First-principles data

When TaNbCo4Al6 (space group I4/mmm, tetragonal) (lattice fixed to that of TaNbRh4Al6) is calculated with r2SCAN+rVV10, the density of electronic states g(E) within roughly 0.4 eV on either side of the Fermi level is 0.472 states/eV per atom, the spin polarization around the Fermi energy is 7.80 % and the largest single-site spin moment (m_max) is 0.783 μB.